DFT results

SrMgSnSe4 (space group Fdd2), on the r2SCAN+rVV10 structure / r2SCAN+rVV10 with independent particles and HSE06's gap, where absorption reaches 1 per μm / theoretical optical (excitonic) gap 2.89 eV; vs lab value: SrMgSnSe4 (orthorhombic): band gap = 1.8 eV
Sr2AgIn6 (space group No. 164) / r2SCAN meta-GGA / C11 64.1 GPa / C12 31.9 GPa / C13 36.1 GPa / C33 63.7 GPa / C44 19.2 GPa / C14 -0.7 GPa
ZrTe5(010) (Cmcm)/BaAu2P4(011) (Fddd) junction / r2SCAN+rVV10 / minimum distance across the interface d_min 2.53 Å / potential step due to the interface dipole -0.59 eV
As4GeS8 (space group No. 216), at p = 3 GPa / HSE06 hybrid DFT / V/N 21.2 Å³ per atom
Ta5Al3 (space group Cmmm) / r2SCAN meta-GGA / Bader volume averaged over Ta sites 19.1 Å3
Pb2TiO4 (space group No. 62) / r2SCAN+SOC / r2SCAN-calculated gap including spin-orbit effects 2.62 eV
ScRh3Al2 (space group No. 123) / r2SCAN meta-GGA / mean imaginary dielectric constant ε₂ due to interband transitions at wavelengths of 800 to 2500 nm 33
Th2U2N7 (space group No. 227) / r2SCAN meta-GGA / DOS(E_F) 0.57 per eV per atom